Computed values

Formula & Symmetry & Case & Theory & Remark & Result & lab value \\
\hline
KCaVO4 & Cmcm & - & r2SCAN & - & √⟨u²⟩ per Cartesian component for K at 298 K 0.117 Å; √⟨u²⟩ per Cartesian component for Ca at 298 K 0.093 Å; √⟨u²⟩ per Cartesian component for V at 298 K 0.076 Å; √⟨u²⟩ per Cartesian component for O at 298 K 0.112 Å & - \\
orthorhombic PdNS2F6 & Cmmm & - & SOGGA & doubtful: it includes the strain energy of another functional's geometry & ΔHf -0.83 eV/atom & - \\
Ti2TaMoCo12 & Fmm2 & at 2.5 GPa & PBEsol & - & net magnetization 0.44 μB per atom & - \\
Mg2TaNi3Sb3 & Cc & - & r2SCAN & - & r²SCAN bandgap excluding SOC 0.49 eV & - \\
Cu2 Rb2 S4 Ti1 & P4$_2$/mcm, #132 & erbium on the copper site, optimal growth conditions for forming the defect & r2SCAN with HSE06 band edges & further charges may be stable & formation energy ΔEf with the Fermi level at the center of the bandgap 2.79 eV & - \\
SrLaAgTeS2 & Cmcm & - & r2SCAN+rVV10 & - & effective mass of electrons 0.97 m₀ & - \\
orthorhombic HfW2O5 & Cmcm & - & r2SCAN+U & - & maximum local magnetic moment 1.44 μB; magnetization 0.00 T; energy change from FM to the most stable non-FM ordering -55 meV per magnetic atom & - \\
Pt6Cu5Si & Cmmm & - & r2SCAN & - & ΔHf -0.32 eV/atom & - \\
CoCrN2 & I-42d & - & r2SCAN & - & perceptual lightness L* 71; a* (CIELAB colour) 0.00; b* 1; metric chroma C*ab 1 & - \\
monoclinic KBa2P5O15 & Pc & - & r2SCAN & - & maximum longitudinal piezoelectric stress coefficient 0.32 C/m2; absolute value of the hydrostatic piezoelectric modulus dh 2.9 pC/N; maximum effective transverse piezoelectric coefficient e31,f 0.36 C/m2 & - \\
1H-CaAlSi & P-6m2 & - & r2SCAN & - & superconducting gap parameter Δ 0.81 meV; relative spread of the superconducting gap 65 %; London penetration length 62 nm; ξ 99 nm; electronic specific heat coefficient γ including electron-phonon enhancement 4.2 mJ/(K² mol of formula units); density of states at the Fermi level for both spins 0.32 per eV per atom & - \\
KNbO3 & Pm-3m & - & rMGGAC & - & strong-absorption onset (α = 10 μm⁻¹) 2.991 eV; optical reflectance for 589 nm light 18.65 %; optical constant n at 589 nm 2.520; Im(ñ) at 589 nm 0.000; optical constant n at 193 nm 0.664; Im(ñ) at 193 nm 0.653 & KNbO3 (Amm2): refractive index 2.2 (single crystal, at 633 nm) \\
monoclinic Pb2Cd2SSe3 & Pm & - & PET-MAD-S 1.6 (machine-learned potential) & - & volume 25.4 A^3/atom & - \\
cubic Tl4PbPu3O12 & Im-3m & - & r2SCAN & - & site-projected magnetic moment of Pu 1.96 μB & - \\
orthorhombic BaCaMgBi2 & Cmc2_1 & - & r2SCAN+rVV10 shifted to the HSE06 gap & - & RI at 589 nm (along a) 4.75; RI at 589 nm (along b) 4.43; c-axis refractive index at 589 nm 4.24 & - \\
beta-iron(II) molybdate & - & - & r2SCAN+U & - & effective mass of electrons 5.30 m₀ & - \\
hexagonal LaHS & P6_3/mmc & - & r2SCAN & - & formation energy relative to the convex hull 0.0 meV atom⁻¹; atomisation energy per atom 4.92 eV/atom; density ρ 5.24 g/cm3 & - \\
YPbSnGe & Cmcm & (010) surface & LDA & - & work function Φ 4.23 eV & - \\
cubic ZrNb3N4 & Pm-3m & - & PBEsol & - & ΔHf -1.39 eV/atom & - \\
rhombohedral Sr7Zr(BO3)6 & R-3 & N substitutional on O (N_O), Wyckoff site 18f, x = 0.04, y = 0.16, z = 0.38 & DD-RSH-CAM & - & (+1/0) donor level above the valence band 1.98 eV; (+1/0) donor level below the conduction band 6.10 eV; (0/-1) acceptor level above the valence band 3.87 eV; (0/-1) acceptor level below the conduction band 4.20 eV & - \\
Co5Si3 & P63/mcm & - & r2SCAN & - & volume 10.9 A^3/atom & - \\
rhombohedral Tl3Ni4InO14 & R-3m & temperature: 900, bands: hse06, carriers: electrons, doping: 19 & strained cells' stresses (r2SCAN+U) & - & P-wave modulus (AMSET input) 350 GPa & - \\
hexagonal Nd2Fe12P7 & P-6 & - & r2SCAN & - & density ρ 7.05 g/cm3; energy relative to competing phases 69 meV atom⁻¹; N(EF) 0.51 per eV per atom & - \\
tetragonal Ag2CdGeO4 & I-4 & - & r2SCAN & - & C11 150 GPa; C12 105 GPa; C13 60.9 GPa; C33 91.0 GPa; C44 12.0 GPa; C66 2.1 GPa & - \\
I-42d ZnSnP2(110) on I-42d MgSiAs2(110) & - & - & r2SCAN+rVV10 with dielectric-dependent hybrid r2SCAN band edges & this method missed its lab check & hole barrier from ZnSnP2 into MgSiAs2 0.29 eV; electron barrier from MgSiAs2 into ZnSnP2 0.10 eV & - \\
hexagonal ordered NiIn0.5Ga0.5 & P-6m2 & - & r2SCAN & - & volume 15.6 A^3/atom & - \\
B2 neptunium monotelluride & - & - & r2SCAN+rVV10 & - & volume-normalised absorption cross-section of a small spherical particle in water over 400–700 nm 11 μm²/μm³; volume-normalised absorption cross-section of a small spherical particle in water over 700–1350 nm 7.6 μm²/μm³ & - \\
MgPt3In5Te & Fmm2 & - & PBEsol & - & volume 21.2 A^3/atom & - \\
rhombohedral ordered Mg0.5Cd0.5O & R-3m & Mg self-interstitial (Mg_i) & r2SCAN & with the framework broken & binding energy (BE) of one additional Mg atom -3.09 eV & - \\
orthorhombic K2NiAs2 & Cmcm & - & r2SCAN+rVV10 & without LO-TO splitting & highest optical phonon frequency at Γ 334 cm^-1 & - \\
Li2YPuO6 & R-3 & - & r2SCAN shifted to the HSE06 gap & - & ordinary refractive index at 589 nm 2.30; c-axis refractive index at 589 nm 2.25 & - \\
C13H11FeNO & P-1 & - & r2SCAN+rVV10 shifted to the HSE06 gap & - & direct-transition absorption onset at α = 1 × 10⁴ cm⁻¹ 4.21 eV; calculated onset energy in excess of the band gap Eg 0.01 eV; direct-transition absorption onset at α = 10 × 10⁴ cm⁻¹ 4.29 eV; direct-transition absorption coefficient α(589 nm) 0.00 per μm; photovoltaic efficiency limit of a 0.5 μm film from direct optical transitions 0.0 % & - \\